Li₂CaPaF₈ (space group I-4, tetragonal) | r²SCAN | sizes of spin moments (with spin-orbit coupling, Pa): 0.75 μB | net spin moment (with spin-orbit coupling): 0.93 μB per formula unit
TiVIrAl (space group F-43m, cubic) | r²SCAN | sizes of spin moments (with spin-orbit coupling, Ti): 0.18 μB | sizes of spin moments (with spin-orbit coupling, V): 2.28 μB | net spin moment (with spin-orbit coupling): 3.00 μB per formula unit
KNpF5 (space group C2/c) | r²SCAN | sizes of spin moments (with spin-orbit coupling, Np): 2.40 μB
Li₃NpO₄ (space group I4/mmm, tetragonal) | r²SCAN | sizes of spin moments (with spin-orbit coupling, Np): 1.59 μB
WFe4Zn (space group F-43m) | r²SCAN | sizes of spin moments (with spin-orbit coupling, W): 0.93 μB | sizes of spin moments (with spin-orbit coupling, Fe): 2.32 μB | net spin moment (with spin-orbit coupling): 7.75 μB per formula unit
Al6Am4O12Se (space group I-43m) | r²SCAN | sizes of spin moments (with spin-orbit coupling, Am): 5.94 μB
double perovskite Ba₂NiOsO₆ | r²SCAN | sizes of spin moments (with spin-orbit coupling, Ni): 1.71 μB | sizes of spin moments (with spin-orbit coupling, Os): 0.86 μB | net spin moment (with spin-orbit coupling): 3.91 μB per formula unit
V₃WMn₄ (space group Pmmm, orthorhombic) | r²SCAN | sizes of spin moments (with spin-orbit coupling, V): 2.00 μB | sizes of spin moments (with spin-orbit coupling, W): 0.80 μB | net spin moment (with spin-orbit coupling): 1.83 μB per formula unit
Na₃LaNp₂Se₆ (space group C2/m, monoclinic) | r2SCAN+rVV10 | sizes of spin moments (with spin-orbit coupling, Np): 3.60 μB | net spin moment (with spin-orbit coupling): 7.76 μB per formula unit
AcRhAsN (space group P4/nmm, tetragonal) | r²SCAN | sizes of spin moments (with spin-orbit coupling, Rh): 0.24 μB | net spin moment (with spin-orbit coupling): 0.32 μB per formula unit
Sr₄FeSnO₈ (space group P4/mmm, tetragonal) | r2SCAN+U | sizes of spin moments (with spin-orbit coupling, Fe): 3.49 μB | net spin moment (with spin-orbit coupling): 4.00 μB per formula unit
K₄La₃US₈ (space group R-3m, rhombohedral) | r2SCAN+rVV10 | sizes of spin moments (with spin-orbit coupling, U): 2.41 μB
PbCu₃TeO₇ (space group Pnma, orthorhombic) | r²SCAN | sizes of spin moments (with spin-orbit coupling, Cu): 0.63 μB
CePu₄O₁₀ (space group I4/mmm, tetragonal) | r2SCAN+U | sizes of spin moments (with spin-orbit coupling, Pu): 3.45 μB
Tl₂BaMnCl₆ (space group P2₁/c, monoclinic) | r2SCAN+U+rVV10 | sizes of spin moments (with spin-orbit coupling, Mn): 4.50 μB | net spin moment (with spin-orbit coupling): 5.00 μB per formula unit
Rh₂NiSn (space group I4/mmm, tetragonal) | r²SCAN | sizes of spin moments (with spin-orbit coupling, Rh): 0.32 μB | sizes of spin moments (with spin-orbit coupling, Ni): 0.97 μB | net spin moment (with spin-orbit coupling): 1.50 μB per formula unit
Sr₃SnRuO₇ (space group I4mm, tetragonal) | r²SCAN | sizes of spin moments (with spin-orbit coupling, Ru): 1.15 μB | net spin moment (with spin-orbit coupling): 2.03 μB per formula unit
Fe14IrZn (space group Cmmm) | r²SCAN | sizes of spin moments (with spin-orbit coupling, Fe): 2.85 μB | sizes of spin moments (with spin-orbit coupling, Ir): 0.72 μB | net spin moment (with spin-orbit coupling): 38.51 μB per formula unit
Ni₅Pt₆Sb (space group Immm, orthorhombic) | r²SCAN | sizes of spin moments (with spin-orbit coupling, Pt): 0.23 μB | net spin moment (with spin-orbit coupling): 5.33 μB per formula unit
Cu₂US₄ (space group Imma, orthorhombic) | r²SCAN | sizes of spin moments (with spin-orbit coupling, U): 1.09 μB
Rb₄CdPu₃S₈ (space group R-3m, rhombohedral) | r2SCAN+rVV10 | sizes of spin moments (with spin-orbit coupling, Pu): 4.32 μB | net spin moment (with spin-orbit coupling): 13.54 μB per formula unit
Sc2MnIr5B2 (space group P4/mbm) | r²SCAN | sizes of spin moments (with spin-orbit coupling, Mn): 3.75 μB
BaHg₂F₈ (space group I422, tetragonal) | r²SCAN | sizes of spin moments (with spin-orbit coupling, Hg): 0.33 μB | sizes of spin moments (with spin-orbit coupling, F): 0.16 μB
TlNp₂Br₈ (space group P-1, triclinic) | r2SCAN+rVV10 | sizes of spin moments (with spin-orbit coupling, Np): 3.25 μB | net spin moment (with spin-orbit coupling): 6.75 μB per formula unit
Ti₃Te (space group Pm-3n, cubic) | r²SCAN | sizes of spin moments (with spin-orbit coupling, Ti): 0.34 μB | net spin moment (with spin-orbit coupling): 1.46 μB per formula unit
LiHgPd₂F₈ (space group C2/m, monoclinic) | r²SCAN | sizes of spin moments (with spin-orbit coupling, Pd): 0.31 μB
Cr₃MnIr₁₂ (space group P4/mmm, tetragonal) | r²SCAN | sizes of spin moments (with spin-orbit coupling, Cr): 2.23 μB | sizes of spin moments (with spin-orbit coupling, Mn): 3.43 μB | sizes of spin moments (with spin-orbit coupling, Ir): 0.29 μB | net spin moment (with spin-orbit coupling): 6.53 μB per formula unit
Sr2FeIrO6 (space group P21/c) | r2SCAN+U | sizes of spin moments (with spin-orbit coupling, Fe): 3.93 μB | sizes of spin moments (with spin-orbit coupling, Ir): 0.84 μB | sizes of spin moments (with spin-orbit coupling, O): 0.21 μB | net spin moment (with spin-orbit coupling): 6.78 μB per formula unit
Ni₄IrPd (space group P4/mmm, tetragonal) | r²SCAN | sizes of spin moments (with spin-orbit coupling, Ni): 0.83 μB | sizes of spin moments (with spin-orbit coupling, Ir): 0.54 μB | sizes of spin moments (with spin-orbit coupling, Pd): 0.22 μB | net spin moment (with spin-orbit coupling): 3.79 μB per formula unit
K₂CuPt₂O₆ (space group C2/m, monoclinic) | r²SCAN | sizes of spin moments (with spin-orbit coupling, Cu): 0.67 μB
Na₂CeSnI₈ (space group P2/m, monoclinic) | r2SCAN+rVV10 | sizes of spin moments (with spin-orbit coupling, Ce): 0.79 μB | net spin moment (with spin-orbit coupling): 0.76 μB per formula unit
YbRu₂Si₂ (space group I4/mmm, tetragonal) | r²SCAN | sizes of spin moments (with spin-orbit coupling, Yb): 0.24 μB